First-principles data

Formula; Symmetry; Method; Result
AgNaSn₂Cl₆; R3, No. 146; HSE06 hybrid DFT; "conventional cell volume (hexagonal axes) 928.5 Å³; number of atoms in the cell 30; volume per atom 30.95 Å³"
ErCl₂; R3m, No. 160; r²SCAN+D4; "unit-cell volume (hexagonal axes) 224.7 Å³; number of formula units Z 3"
spinel AgIn₅S₈; -; r2SCAN meta-GGA; "conventional cell volume 1289 Å³; number of formula units Z 4; volume per atom 23.01 Å³"
WTiSn₂S₈; C2/m, No. 12; N12; "cell volume 520.1 Å³; number of formula units Z 2"
HgS; P3121; HSE06 hybrid DFT; "volume of the conventional unit cell 163.7 Å³; number of formula units Z 3; volume per atom 27.29 Å³"
MoMn2SnN; P4/mmm; r2SCAN meta-GGA; unit cell volume (Z = 1) 68.55 Å³
CaSn₂S₃; P3̄m1, No. 164; PET-MAD-S 1.6 (machine-learned potential); "volume of the unit cell 146.8 Å³; number of formula units Z 1"
HfV₂P; Cmcm, No. 63; PET-MAD-S 1.6 (machine-learned potential); "cell volume 236.9 Å³; number of atoms in the cell 16"
HfZr₂SnO₈; P4̄m2, No. 115; DFT (PBEsol); unit cell volume (Z = 1) 133.9 Å³
HgCd₃Br₈; R3̄m, No. 166; r²SCAN+rVV10; "unit cell volume (hexagonal axes) 1043 Å³; number of formula units Z 3"
Ba₂Zn₂SiPb; Amm2, No. 38; SG4; unit-cell volume (12 atoms) 347.0 Å³
ScTlSe₂; R3̄m, No. 166; rev-vdW-DF2; cell volume V (hexagonal axes, Z = 3) 309.5 Å³
BaAuZn; Cmcm; HSE06 hybrid DFT; "unit cell volume (Z = 4) 344.7 Å³; volume per atom 28.73 Å³"
IrPd₄Zn₅; P4/mmm, No. 123; PET-MAD-S 1.6 (machine-learned potential); "unit cell volume 138.4 Å³; number of formula units Z 1"
Sr₄AsS₂Cl; I4/mmm, No. 139; r²SCAN+rVV10; volume of the conventional unit cell (Z = 2) 456.8 Å³
HfPdNiGa; F4̄3m, No. 216; HSE06 hybrid DFT; unit cell volume (Z = 4) 242.0 Å³
HfSnS₄; C2/c, No. 15; DFT (PBE); volume of the conventional unit cell (48 atoms) 1214 Å³
Eu3Mg2Cu2P4; P-3m1; DFT (PBEsol); unit cell volume (Z = 1) 216.4 Å³
La₄H₈Br₃Cl; Pm, No. 6; r²SCAN+D3(BJ); "volume of the unit cell (Z = 1) 291.9 Å³; volume per atom 18.24 Å³"
Li6UO6; R-3m; r2SCAN meta-GGA; "conventional cell volume (hexagonal axes) 445.8 Å³; number of atoms in the cell 39; volume per atom 11.43 Å³"
LiTiRuBi; F4̄3m, No. 216; optPBE-vdW; "unit cell volume (16 atoms) 265.7 Å³; volume per atom 16.61 Å³"
RbEr2Cu3Se5; Cmcm; r²SCAN+rVV10; cell volume V (Z = 4) 978.6 Å³
EuCu2Sb2; P4/nmm; PBE+U; "volume of the conventional unit cell 227.1 Å³; number of atoms in the cell 10"
YBi₁₁W₄Te₄O₄₂; P1, No. 1; r²SCAN+U; "unit-cell volume 824.0 Å³; number of formula units Z 1"